Computed values

## SrMg2Ti2O7 (Imm2)
DFT (r2SCAN) results
mean atomic volume: 11.1 Å3/atom

## Pt3Se4 (R-3m)
optB86b-vdW results
mean atomic volume: 20.1 Å3/atom

## MgCu2GeTe4 (I-42m), at 8 GPa
DFT (r2SCAN) results
mean atomic volume: 25.2 Å3/atom

## Ru5Pt (P-62m)
DFT (r2SCAN) results
mean atomic volume: 13.8 Å3/atom

## V2Rh9Ir (P4/mmm)
DFT (r2SCAN) results
mean atomic volume: 13.6 Å3/atom

## Cu3Al2GaSe6 (C2)
rVV10 results
mean atomic volume: 22.0 Å3/atom

## Ca2YZn9 (R-3m)
DFT (r2SCAN) results
mean atomic volume: 17.9 Å3/atom

## In2SnO5 (Cmcm)
DFT (r2SCAN) results
mean atomic volume: 14.1 Å3/atom